Sr₂Cu₆Ge₂P₃ [I4/mmm, no. 139] by r²SCAN → plasma energy 4.03 eV, Fermi-surface rms average of vF 6.59 ×10⁵ m/s, ρ0λ product 20.7 ×10⁻¹⁶ Ω m², minimum plasma frequency 2.54 eV, ħω_p (max) 4.59 eV, resistivity–mean free path product along the best axis 16.3 ×10⁻¹⁶ Ω m²
Ca₂Mg₆Zn [C2/m, no. 12] by r²SCAN → plasma energy 4.55 eV, Fermi-surface rms average of vF 6.56 ×10⁵ m/s, ρ0λ product 16.5 ×10⁻¹⁶ Ω m², minimum plasma frequency 4.03 eV, ħω_p (max) 4.91 eV, resistivity–mean free path product along the best axis 14.7 ×10⁻¹⁶ Ω m²
CmO₂ [Fm3̄m, no. 225] by r²SCAN → plasma energy 2.58 eV, Fermi-surface rms average of vF 2.20 ×10⁵ m/s, ρ0λ product 19.2 ×10⁻¹⁶ Ω m², transport spin polarization Pt 100 %
CaLuNi2Al4 [Amm2] by r²SCAN → plasma energy 4.19 eV, Fermi-surface rms average of vF 5.03 ×10⁵ m/s, ρ0λ product 15.1 ×10⁻¹⁶ Ω m², minimum plasma frequency 3.52 eV, ħω_p (max) 4.97 eV, resistivity–mean free path product along the best axis 11.6 ×10⁻¹⁶ Ω m²